Computed values

| Crystal | Space group | System | Method | Remark | Result |
|---|---|---|---|---|---|
| BiI6Na2Rb | R3 | - | r2SCAN+rVV10 | - | nearest-neighbour bond length d(Bi–I) 3.07 Å; nearest-neighbour bond length d(Na–I) 3.15 Å; nearest-neighbour bond length d(Rb–I) 3.52 Å |
| GaMgSe2Te2Tl | C2 | - | PBEsol | - | incompressibility 29 GPa |
| non-crystalline 86.4ZrO2·9.7Ga2O3·4Nb2O5 | - | - | r2SCAN with HSE06's shift | a learned potential made the glass | theoretical Tauc gap 4.756 eV; RI at 633 nm 2.167 |
| La4SbSe2Si | Imma | - | PBEsol | - | density of states within about 0.4 eV of the Fermi energy 0.399 states/eV per atom |
| cubic GaN(110) with a RbSmO2(10-14) overlayer | - | - | r2SCAN+rVV10 | - | W_sep 0.923 J/m2; shortest distance across the interface 1.87 Å; interfacial dipole shift -2.24 eV |
| Li4Ca(BO3)2 | Pnnm | Si on B's site, in the growth that favours it most | r2SCAN with HSE06 band edges | - | formation energy with the Fermi level at midgap 2.12 eV |
| AlCuZn2 | I-4m2 | - | HSE06 | - | Debye temperature from elastic wave velocities 170.9 K |
| ordered Ba0.5Sr0.5AgIn | P-3m1 | - | r2SCAN | - | average Bader charge of Ba 1.26 e; average Bader charge of Sr 1.37 e; average Bader charge of Ag -0.84 e; average Bader charge of In -0.48 e |
| ZnTe | F-43m | - | a thermal average over PBEsol's bands (fitted to HSE06's, with spin-orbit coupling) | - | conduction-band conductivity mass m*σ based on HSE06 band energies 0.124 m_e |
| BaF5Mo | C2/c | - | r2SCAN+U | - | magnetic moment 0.0 μB per atom |
| Cr8CuFe3S16 | P-4m2 | - | HSE06 | - | theoretical single-spin-channel band gap 1.91 eV |
| (001) BrSZr surface | Pmmn | - | r2SCAN+rVV10 | - | specific surface energy 0.1 J/m2 |
| NbRh6Zr | P63/mmc | - | r2SCAN | - | DOS at the Fermi level 0.71 per eV per atom |
| Bi2PtY5 | Pnma | - | r2SCAN+rVV10 | - | incompressibility 64 GPa |
| NiRhIr6 | P4/mmm | - | r2SCAN | - | per-atom electron population of the occupied Ni(3d) states 8.7; occupied Ni 3d band centre relative to EF -2.37 eV; per-atom electron population of the occupied Rh(4d) states 8.1; occupied Rh 4d band centre relative to EF -3.73 eV; per-atom electron population of the occupied Ir(5d) states 7.9; occupied Ir 5d band centre relative to EF -3.76 eV |
| Be2Se3Zn | Cc | - | r2SCAN | - | elastic stiffness C44 40.7 GPa; elastic stiffness C55 39.8 GPa; elastic stiffness C66 49.7 GPa; elastic stiffness C15 13.2 GPa; elastic stiffness C25 -12.3 GPa; elastic stiffness C35 0.9 GPa |
| NiSi2 on ZnTe(110) | - | - | r2SCAN with HSE06 band edges | this method failed a lab check: a barrier's change between two contacts on one III–V crystal; this method failed a lab check: a barrier's change between two nitrides or other such compounds on Si or Ge | n-type Schottky barrier 1.36 eV; p-type Schottky barrier 0.60 eV |
| MoSi2Ti8 | C2/m | - | r2SCAN | - | bare Drude plasma energy 2.36 eV; smallest principal Drude plasma energy ħω_p 2.04 eV; energy of the lowest plasmon mode 17.42 eV; total solar absorptance of an opaque surface 41 %; VLT (10 nm film) 21 %; spectral extent of optical hyperbolicity 0.00 eV |
| ClO4PbRe | Pmn21 | - | r2SCAN | - | elastic stiffness C44 19.2 GPa; elastic stiffness C55 14.3 GPa; elastic stiffness C66 9.6 GPa |
| GaMg2Ru | P63/mmc | cobalt substitutional on ruthenium, 1 in every 8 substituted | PBEsol | - | density of states within about 0.4 eV of the Fermi energy 0.557 states/eV per atom |
| ordered Rb1.5K0.5OsO4 | P-3m1 | - | r2SCAN | - | magnitude of the spin contribution to the osmium magnetic moment in the presence of SOC 0.65 μB; magnitude of the spin contribution to the oxygen magnetic moment in the presence of SOC 0.17 μB |
| CaO6V2 | P4/mmm | - | PBEsol | - | cell volume per atom 11 Å³ per atom |
| Cu3Pd2Zn | C2/m | - | r2SCAN | - | absorption cross section per unit volume of a small sphere in water from 400 to 700 nm 23 μm²/μm³; absorption cross section per unit volume of a small sphere in water from 700 to 1350 nm 4.2 μm²/μm³ |
| C15 Co2Ti | Fd-3m | - | r2SCAN | - | ρ_calc 7.36 g cm⁻³; atomization energy per atom 4.94 eV atom⁻¹; density of states at the Fermi level 0.72 per eV per atom |